crystal; symmetry; method; result
tetragonal Zn₄Ag₈Ca; I4/mmm; DFT (r2SCAN); "plasma energy ħω_p 6.7 eV; Fermi-surface rms of the electron group velocity 0.97 ×10⁶ m/s; N(EF) for both spins 0.31 per eV per atom; Eliashberg coupling constant λ 0.31; electron-phonon coupling parameter for transport 0.31; λtr-weighted median phonon energy 11 meV"
MnP-type PtGe; -; PBEsol + spin-orbit coupling; "plasma energy ħω_p 4.1 eV; Fermi-surface rms of the electron group velocity 0.63 ×10⁶ m/s; logarithmic average phonon frequency ω_log 11 meV; ħω̄_2 13 meV; λ⟨ω²⟩ 62 meV²; phonon energy ħω where cumulative λ(ω) reaches λ/2 10 meV"
trigonal Ga₃Ni₂; P3̄m1; DFT (r2SCAN); "plasma frequency along the a axis 5.9 eV; ħω_p,c 4.6 eV"
CrAs; P63/mmc; DFT-PBEsol; "plasma frequency per spin channel 1.8 eV; density of states at the Fermi level per spin 0.19 per eV per atom; λe-ph (spin-up and spin-down carriers, each) 0.29; transport EPC parameter in each spin channel 0.35"